Simulation summary

Compound, Space group, Method, Result
Se, P3121, r2SCAN+rVV10, unit cell volume (3 atoms) 80.55 Å³
W3CAs, "Cmcm, #63", N12, unit cell volume 266.5 Å³; number of atoms in the cell 20; volume per atom 13.33 Å³
zircon-type holmium orthovanadate, -, optB88-vdW, unit cell volume (24 atoms) 319.2 Å³; volume per atom 13.30 Å³
V3Mn4Al, "Pmmm, #47", r²SCAN, volume of the unit cell (Z = 1) 108.5 Å³
ordered Ga1.5In0.5O3, "Cm, #8", GGA-PBE, cell volume V 237.3 Å³; number of atoms in the cell 20; volume per atom 11.86 Å³
HgCdSSe, "Pmm2, #25", r2SCAN+rVV10, unit cell volume (4 atoms) 108.5 Å³
SrMgHfTiO6, "Pmmm, #47", MACE-MPA-0 (machine-learned potential), conventional cell volume (10 atoms) 127.8 Å³; volume per atom 12.78 Å³
Zr3PdSi3, "C2/m, #12", GGA-PBEsol, volume of the unit cell 473.7 Å³; number of formula units Z 4